Simulation summary

crystal; symmetry; system; method; remark; result
BiCdCs; P4/nmm; +1.8% shear strain between [100] and [001]; GGA-PBEsol; -; lowest optical phonon at the zone centre (negative if imaginary) 23.45 cm⁻¹
FePd; I41/amd; -; GGA-PBEsol; -; lowest optical phonon at the zone centre (negative if imaginary) 164.8 cm⁻¹
AsGe2Ti3Zr3; P-62m; -; r²SCAN; -; lowest optical phonon at the zone centre (negative if imaginary) 138.8 cm⁻¹
HfMoS3Te; P3m1; at 2 GPa; rVV10; -; lowest optical phonon at the zone centre (negative if imaginary) 25.81 cm⁻¹
BRu3Ti; Pm-3m; -; GGA-PBEsol; -; "lowest optical phonon at the zone centre (negative if imaginary) 116.4 cm⁻¹; electron-phonon coupling constant λ 0.267; electrons' mean free path at 300 K 9.207 nm"
MoNi; Pmma; on the lattice of MoIr; HSEsol; -; lowest optical phonon at the zone centre (negative if imaginary) 29.87 cm⁻¹
Au3Pd7; C2/m; -; GGA-PBEsol; -; lowest optical phonon at the zone centre (negative if imaginary) 65.38 cm⁻¹
La2Zn3; P-3m1; -; GGA-PBEsol; -; "lowest optical phonon at the zone centre (negative if imaginary) 74.06 cm⁻¹; resistivity from phonons at 300 K (in the basal plane) 94.58 μΩ cm; resistivity from phonons at 300 K (along c) 64.79 μΩ cm; electron-phonon coupling constant λ 1.024; electrons' mean free path at 300 K 2.327 nm"
ordered HfZr0.5Ti0.5Si; Fmm2; -; PET-OMAD-S (machine-learned potential); -; lowest optical phonon at the zone centre (negative if imaginary) 106.7 cm⁻¹
Cs3S2Se2Ta; Fmm2; -; GGA-PBEsol; -; "lowest optical phonon at the zone centre (negative if imaginary) 34.75 cm⁻¹; mean electronic relative permittivity 3.876; long-wavelength refractive index (mean over directions) 1.969"
Br4Li2Mg; Cmmm; -; MACE-MPA-0 (machine-learned potential); -; lowest optical phonon at the zone centre (negative if imaginary) 59.00 cm⁻¹
Ba2GeMg3; R-3m; -; HSE06; -; lowest optical phonon at the zone centre (negative if imaginary) 46.18 cm⁻¹
HfScZn2; Fm-3m; -; LDA; -; lowest optical phonon at the zone centre (negative if imaginary) 145.5 cm⁻¹
Ta3NbW2; P4/mmm; -; PET-OMat-S (machine-learned potential); -; lowest optical phonon at the zone centre (negative if imaginary) 63.59 cm⁻¹
AgBa2Br5; C2/c; -; PET-OMat-S (machine-learned potential); -; lowest optical phonon at the zone centre (negative if imaginary) 14.64 cm⁻¹
RhSbV; F-43m; at 7.5 GPa; GGA-PBEsol; -; lowest optical phonon at the zone centre (negative if imaginary) 219.0 cm⁻¹
BeCdTe4Zn2; R3m; -; r²SCAN; -; "lowest optical phonon at the zone centre (negative if imaginary) 28.84 cm⁻¹; mean electronic relative permittivity 7.549; long-wavelength refractive index (mean over directions) 2.748"
BiCa2Rb2Sb; P4mm; -1.5% uniaxial strain along [100]; GGA-PBEsol; -; lowest optical phonon at the zone centre (negative if imaginary) 45.17 cm⁻¹
MgNa2SiTe4; I-42m; on the lattice of Na2MgSiSe4; LDA+SOC; -; lowest optical phonon at the zone centre (negative if imaginary) 66.82 cm⁻¹
CdHg4S3Te2; R3m; on the lattice of MgHg4S3Te2; GGA-PBEsol; -; lowest optical phonon at the zone centre (negative if imaginary) 16.26 cm⁻¹
CaCl6CsSb; P312; -; MACE-MPA-0 (machine-learned potential); -; lowest optical phonon at the zone centre (negative if imaginary) 39.57 cm⁻¹
zinc-blende mercury sulfide; -; +1.2% shear strain between [110] and [001]; GGA-PBEsol; -; "lowest optical phonon at the zone centre (negative if imaginary) 170.6 cm⁻¹; mean lattice thermal conductivity at 300 K 1.639 W/(m K); mean lattice thermal conductivity at 300 K with a single isotope of each element 1.644 W/(m K)"
NbO6ScSr2; C2/m; -; MACE-MPA-0+D3(BJ) (machine-learned potential); -; lowest optical phonon at the zone centre (negative if imaginary) 66.22 cm⁻¹
Au3BiS4; I-42m; -; HSE06; -; lowest optical phonon at the zone centre (negative if imaginary) 20.02 cm⁻¹
HfTi3Zn2; P4mm; -; GGA-PBEsol; -; lowest optical phonon at the zone centre (negative if imaginary) 100.8 cm⁻¹
Ba3Sb4Zn2; C2/m; -; HISS; -; lowest optical phonon at the zone centre (negative if imaginary) 49.89 cm⁻¹
Ta2TiW3; P-3m1; -; EAM (force field); -; lowest optical phonon at the zone centre (negative if imaginary) 112.5 cm⁻¹
ordered PbSnSeS0.5Te0.5; Cm; +3% biaxial strain in the (001) plane, other dimensions held; HSE06; doubtful: the cells may differ in a second way, such as a distortion that only some of them made, so their differences needn't come from the stated change; lowest optical phonon at the zone centre (negative if imaginary) 14.79 cm⁻¹
indium antimonide-IV; Cmcm; -; GGA-PBEsol; -; lowest optical phonon at the zone centre (negative if imaginary) 17.22 cm⁻¹
ordered AlAs0.2Sb0.8; R3m; -; GAM; -; lowest optical phonon at the zone centre (negative if imaginary) 39.97 cm⁻¹
FePt4Rh; Amm2; -; MACE-MPA-0 (machine-learned potential); -; lowest optical phonon at the zone centre (negative if imaginary) 69.80 cm⁻¹
ZrNb2SiC4; R3m; -; PET-OMat-S (machine-learned potential); -; lowest optical phonon at the zone centre (negative if imaginary) 46.86 cm⁻¹